| Formula | Symmetry | Case | Theory | Remark | Result | experimental value |
|---|---|---|---|---|---|---|
| CaLaRh2N2 | P-4m2, tetragonal | (101) facet, terminated by Rh over Ca and, on the other side, terminated by La over RhN2 | r2SCAN | - | mean surface energy 1.38 J/m²; mean tensile surface stress averaged over directions 1.5 N/m | - |
| CaZrSi2O7 | C2 | - | rigid-ion Morse (force field) | - | bulk modulus 160 GPa | - |
| barium nitride hydride | P-3m1, trigonal | arsenic-for-nitrogen substitution, substitution level 1/9 | DD-r²SCANH | - | computed widest gap near the Fermi level 2.583 eV; computed gap between filled and empty levels 2.583 eV | - |
| FrNaPo | P4/nmm, tetragonal | - | r²SCAN shifted to the HSE06 gap with spin–orbit coupling | - | computed onset above band gap 0.24 eV; onset of direct absorption at 10 per μm 2.71 eV; direct absorption at 589 nm 6.0 per μm; efficiency of an ideal solar cell 0.5 μm thick by direct absorption 25.2 % | - |
| magnesium aluminate | R3m, rhombohedral | uniaxial strain ∥ [11-20]: -1.2% | HSE06 | - | mean electron mass 0.42 electron masses | - |
| Sc4Ni2PtZn | R-3m, rhombohedral | - | r2SCAN | - | mean Bader basin volume (Sc) 10.9 Å³; mean Bader basin volume (Ni) 20.9 Å³; mean Bader basin volume (Pt) 28.0 Å³; mean Bader basin volume (Zn) 21.4 Å³ | - |
| Heusler TiFe2Al | - | - | TASK | doubtful | net moment 0.80 μB per atom | TiFe2Al (phase not stated): saturation moment per atom = 0.0275 μB (4.2 K) |
| Sr2CoPoO6 | P2_1/c, monoclinic | - | HSE06 | - | computed least direct gap 1.15 eV; computed band gap with spin-orbit coupling 1.17 eV | - |